{"formula": "NbIr3", "sg": "#221", "xc": "r2SCAN", "unit cell volume (Z = 1) [Å³]": 59.28}
{"formula": "Ti3TaC", "sg": "#12", "xc": "r2SCAN", "unit cell volume (20 atoms) [Å³]": 302.6}
{"formula": "MoSI", "sg": "#216", "xc": "HSE06+D3", "unit cell volume (Z = 16) [Å³]": 1047, "volume per atom [Å³]": 21.82}
{"formula": "MgTi2O4", "sg": "#63", "xc": "PBEsol", "unit cell volume (Z = 4) [Å³]": 269.7}